DFT results

Ta2VS6 (Cm)
functional: r2SCAN+rVV10
atomization energy per atom with SOC: 5.50 eV per atom